PBE gives Fe1 K1 O6 Ti2 (P4/mmm) a cell volume V of 115.7 Å³, a number of formula units Z of 1 and a volume per atom of 11.57 Å³. r2SCAN+rVV10 gives Ac1 I1 N2 Pu1 (P2_1/m) a volume of the unit cell of 251.3 Å³ and a number of atoms in the cell of 10. EAM (force field) gives MoCu3 (Pmm2) a unit-cell volume of 53.98 Å³, a number of formula units Z of 1 and a volume per atom of 13.49 Å³. PBEsol predicts that Co1 In4 Pd1 (P4/mmm) has a unit cell volume (Z = 1) of 121.1 Å³ and a volume per atom of 20.18 Å³. mBEEF gives Fe1 S1 Se1 (P2/m) a unit cell volume (Z = 2) of 89.70 Å³ and a volume per atom of 14.95 Å³. r2SCAN predicts that Sc2Fe3Cu (P63/mmc) has a unit-cell volume (12 atoms) of 177.0 Å³. r2SCAN+D3(BJ) predicts that Al2 Ga1 In3 Te6 (Cm) has a unit cell volume (Z = 2) of 802.1 Å³. r2SCAN+rVV10 predicts that Ba4 Bi2 Pt1 (I-42d) has a conventional cell volume (Z = 4) of 1092 Å³. PBE predicts that N3 Nb2 Ta1 (Immm) has a volume of the unit cell (12 atoms) of 130.0 Å³. r2SCAN+D3(BJ) gives K4 Sb2 Zn1 (R-3m) a unit-cell volume (hexagonal axes) of 872.7 Å³, a number of formula units Z of 3 and a volume per atom of 41.56 Å³. PBEsol gives Al1 Y2 Zn2 (P4/mbm) a volume of the conventional unit cell (Z = 2) of 209.3 Å³. PBEsol predicts that Al2 Ti1 (I4/mmm) has a volume of the conventional unit cell (6 atoms) of 95.32 Å³. LDA predicts that Fe1 La1 O3 (Pm-3m) has a unit cell volume (5 atoms) of 53.24 Å³. PBEsol gives Ca1 Nb2 O8 Zr1 (I-4m2) a unit cell volume (Z = 2) of 328.8 Å³ and a volume per atom of 13.70 Å³. HSE06 predicts that Al3 Ni1 Ti2 (R-3m) has a volume of the unit cell (hexagonal axes) of 263.9 Å³ and a number of formula units Z of 3. r2SCAN+U predicts that Cl6 Mn1 Na3 (P2_1/c) has a cell volume V of 456.2 Å³ and a number of atoms in the cell of 20. r2SCAN gives Ag1 Ce1 Cu1 K2 S4 (Cm) a volume of the conventional unit cell (18 atoms) of 426.8 Å³ and a volume per atom of 23.71 Å³. PET-OMat-S (machine-learned potential) gives Al3 In1 (Pmmm) (remark: doubtful: it relaxed to a cell whose proportions differ from the given one's by over 8%) a unit cell volume of 77.97 Å³ and a number of formula units Z of 1. PET-OMat-S (machine-learned potential) gives Mg1 Sc2 (Cmcm) a unit-cell volume (Z = 4) of 286.2 Å³. PBEsol predicts that Pb1 Se1 Sn1 Te1 (Pmm2) has a unit cell volume of 238.4 Å³ and a number of atoms in the cell of 8. r2SCAN+rVV10 gives Ag3 Hf1 (Pm-3m) a cell volume (4 atoms) of 73.16 Å³. HSE06 gives Ba3OS2 (P-3m1) a unit cell volume (6 atoms) of 170.9 Å³. PBE+D3(BJ) gives Cl2 Cu1 (Fm-3m) a conventional cell volume (12 atoms) of 226.2 Å³. PBEsol predicts that hexagonal Gd2O3 has a cell volume V of 69.38 Å³ and a number of formula units Z of 1.